Simulation summary

According to r2SCAN, La2CoPdC [P4/mmm] has an energy above hull of 39 meV/atom, a cohesive energy of 5.30 eV/atom, a states at Fermi level of 0.46 per eV per atom, an unenhanced Sommerfeld coefficient of 5.40 mJ/(mol K²) and a density of 7.35 g/cm³.
At the r2SCAN level, La2Pt2Ga [Cmmm] shows an energy above hull of 86 meV/atom, a cohesive energy of 5.51 eV/atom, a states at Fermi level of 0.62 per eV per atom, an unenhanced Sommerfeld coefficient of 7.35 mJ/(mol K²), a density of 10.14 g/cm³ and a formation energy with spin-orbit coupling of -1.065 eV/atom.
At the PBEsol+DMFT level, CaCuO2 [P4/mmm] ([100] axis strained uniaxially by +2%) shows an electronic heat capacity coefficient γ of 3.960 mJ/(mol K²).
According to PBEsol+DMFT, BaCuSO [Pmmm] (-0.75% uniaxial strain along [001]) has an electronic heat capacity coefficient γ of 4.456 mJ/(mol K²).
At the r2SCAN level, Sn3SbF9 [Pbcm] shows a vibrational entropy (50 K) of 72 J/(mol K), a vibrational entropy (100 K) of 170 J/(mol K), a vibrational entropy (200 K) of 328 J/(mol K), a vibrational entropy (298 K) of 438 J/(mol K), a vibrational entropy (600 K) of 651 J/(mol K) and a vibrational entropy (1000 K) of 815 J/(mol K).
According to r2SCAN+U, Mn2(AsO4)(OH) [Pnnm] has a vibrational entropy (50 K) of 13.5 J/(mol K), a vibrational entropy (100 K) of 46.8 J/(mol K), a vibrational entropy (200 K) of 116.1 J/(mol K), a vibrational entropy (298 K) of 174.6 J/(mol K), a vibrational entropy (600 K) of 300.6 J/(mol K) and a vibrational entropy (1000 K) of 405.0 J/(mol K).
At the PET-OMAD-S (machine-learned potential) level, YTi3B8 [P6/mmm] shows a mean linear thermal expansion coefficient at 300 K of 4.155 10⁻⁶/K, a mean Grüneisen parameter at 300 K of 1.007, a heat capacity at constant pressure at 300 K of 188.2 J/(mol K) and an entropy at 298.15 K of 129.2 J/(mol K).
According to r2SCAN, ScHf3Pt4 [Pm] has an energy above hull of 19 meV/atom, a cohesive energy of 6.96 eV/atom, a states at Fermi level of 0.74 per eV per atom, an unenhanced Sommerfeld coefficient of 13.84 mJ/(mol K²), a density of 15.16 g/cm³ and a formation energy with spin-orbit coupling of -1.222 eV/atom.
According to r2SCAN, Y3Fe8Ni [R-3m] has an energy above hull of 28 meV/atom, a cohesive energy of 4.58 eV/atom, a states at Fermi level of 0.54 per eV per atom, an unenhanced Sommerfeld coefficient of 15.2 mJ/(mol K²) and a density of 6.85 g/cm³.
According to r2SCAN+U, FeScIn2O6 [R3] has an isochoric heat capacity (50 K) of 23 J/(mol K), an isochoric heat capacity (100 K) of 74 J/(mol K), an isochoric heat capacity (200 K) of 155 J/(mol K), an isochoric heat capacity (298 K) of 195 J/(mol K), an isochoric heat capacity (600 K) of 233 J/(mol K) and an isochoric heat capacity (1000 K) of 243 J/(mol K).
At the r2SCAN level, CaScIn6 [P4/mmm] shows an energy above hull of 26 meV/atom, a cohesive energy of 2.96 eV/atom, a states at Fermi level of 0.48 per eV per atom, an unenhanced Sommerfeld coefficient of 8.96 mJ/(mol K²) and a density of 6.68 g/cm³.
At the r2SCAN+rVV10 level, glassy Ge–Sb–Te–Se (30 at.% Ge, 8 at.% Sb, 27 at.% Te and 35 at.% Se) (remark: a learned potential made the glass) shows a vibrational entropy at 300 K of 5.27 k_B per atom and a zero-point energy of 23.8 meV/atom.
At the r2SCAN level, LuCdSn [I4/mmm] shows an energy above hull of 1 meV/atom, a cohesive energy of 3.36 eV/atom, a states at Fermi level of 0.26 per eV per atom, an unenhanced Sommerfeld coefficient of 1.80 mJ/(mol K²), a density of 9.28 g/cm³ and a formation energy with spin-orbit coupling of -0.471 eV/atom.
According to r2SCAN+rVV10, glassy boron silicon yttrium oxynitride (B0.37Si0.32Y0.31O0.664N0.664) (remark: a learned potential made the glass) has a vibrational entropy at 300 K of 1.73 k_B per atom and a zero-point energy of 103 meV/atom.
According to r2SCAN, V10Si6C [P-31m] has an energy above hull of 0.0 meV/atom, a cohesive energy of 5.53 eV/atom, a states at Fermi level of 0.71 per eV per atom, an unenhanced Sommerfeld coefficient of 28.4 mJ/(mol K²) and a density of 5.48 g/cm³.
According to r2SCAN, B2 LaTl has a vibrational entropy (50 K) of 31.0 J/(mol K), a vibrational entropy (100 K) of 59.8 J/(mol K), a vibrational entropy (200 K) of 92.6 J/(mol K), a vibrational entropy (298 K) of 112.2 J/(mol K), a vibrational entropy (600 K) of 147.0 J/(mol K) and a vibrational entropy (1000 K) of 172.4 J/(mol K).
According to r2SCAN, ScPt2Sn [P6_3/mmc] has an energy above hull of 16 meV/atom, a cohesive energy of 5.67 eV/atom, a states at Fermi level of 0.40 per eV per atom, an unenhanced Sommerfeld coefficient of 3.76 mJ/(mol K²), a density of 12.33 g/cm³ and a formation energy with spin-orbit coupling of -0.985 eV/atom.
At the r2SCAN level, FeNi5Ir6 [Immm] shows an energy above hull of 63 meV/atom, a cohesive energy of 5.88 eV/atom, a states at Fermi level of 0.84 per eV per atom, an unenhanced Sommerfeld coefficient of 23.9 mJ/(mol K²), a density of 16.53 g/cm³ and a formation energy with spin-orbit coupling of -0.006 eV/atom.
At the PBEsol+DMFT level, NiCu3Ga2 [P-3m1] shows an electronic heat capacity coefficient γ of 11.052 mJ/(mol K²).
According to r2SCAN, Y6Ag5Sb [Immm] has an energy above hull of 51 meV/atom, a cohesive energy of 3.92 eV/atom, a states at Fermi level of 0.70 per eV per atom, an unenhanced Sommerfeld coefficient of 19.8 mJ/(mol K²), a density of 6.77 g/cm³ and a formation energy with spin-orbit coupling of -0.453 eV/atom.
According to PBEsol+DMFT, BaSrNi2Zn2Ge4 [C222] (P = 8 GPa) has an electronic heat capacity coefficient γ of 12.90 mJ/(mol K²).
According to r2SCAN+rVV10, harmonic, at constant volume, Os4Te3Se5 [P1] has a harmonic heat capacity at 298 K by r2SCAN of 280 J/(mol K).
At the r2SCAN level, Sr3CuGa3 [C2/m] shows an energy above hull of 60 meV/atom, a cohesive energy of 2.92 eV/atom, a states at Fermi level of 0.66 per eV per atom, an unenhanced Sommerfeld coefficient of 10.92 mJ/(mol K²) and a density of 4.67 g/cm³.
According to r2SCAN, Y3NbPd12 [P4/mmm] has an energy above hull of 0.0 meV/atom, a cohesive energy of 5.03 eV/atom, a states at Fermi level of 0.18 per eV per atom, an unenhanced Sommerfeld coefficient of 6.7 mJ/(mol K²) and a density of 10.2 g/cm³.
According to r2SCAN, Cd2Nb2O7 [Ima2] has a vibrational entropy (50 K) of 30 J/(mol K), a vibrational entropy (100 K) of 86 J/(mol K), a vibrational entropy (200 K) of 188 J/(mol K), a vibrational entropy (298 K) of 268 J/(mol K), a vibrational entropy (600 K) of 438 J/(mol K) and a vibrational entropy (1000 K) of 572 J/(mol K).
At the r2SCAN level, FeRhSe4 [P21/c] shows an energy above hull of 66 meV/atom, a cohesive energy of 3.74 eV/atom, a states at Fermi level of 0.25 per eV per atom, an unenhanced Sommerfeld coefficient of 3.54 mJ/(mol K²) and a density of 7.14 g/cm³.
At the r2SCAN level, Y3Pd3Al [Cmcm] shows an energy above hull of 42 meV/atom, a cohesive energy of 4.91 eV/atom, a states at Fermi level of 0.53 per eV per atom, an unenhanced Sommerfeld coefficient of 8.82 mJ/(mol K²) and a density of 6.74 g/cm³.
According to PBEsol+DMFT, CoAu2Ni2 [I4mm] has an electronic heat capacity coefficient γ of 84.00 mJ/(mol K²).
According to r2SCAN, NbRuB [Pmma] has an energy above hull of 9 meV/atom, a cohesive energy of 6.93 eV/atom, a states at Fermi level of 0.52 per eV per atom, an unenhanced Sommerfeld coefficient of 3.69 mJ/(mol K²) and a density of 9.32 g/cm³.
According to r2SCAN+U, TmCrO4 [I4_122] has an isochoric heat capacity (50 K) of 18.6 J/(mol K), an isochoric heat capacity (100 K) of 52.2 J/(mol K), an isochoric heat capacity (200 K) of 92.4 J/(mol K), an isochoric heat capacity (298 K) of 112.2 J/(mol K), an isochoric heat capacity (600 K) of 136.8 J/(mol K) and an isochoric heat capacity (1000 K) of 144.6 J/(mol K).
At the r2SCAN+rVV10 level, amorphous Nb45Hf44Ta11 oxide (remark: a learned potential made the glass) shows a vibrational entropy at 300 K of 2.36 k_B per atom and a zero-point energy of 70.8 meV/atom.
According to r2SCAN+rVV10, glassy Ta0.56Ti0.44Ox (remark: a learned potential made the glass) has a vibrational entropy at 300 K of 2.29 k_B per atom and a zero-point energy of 73.2 meV/atom.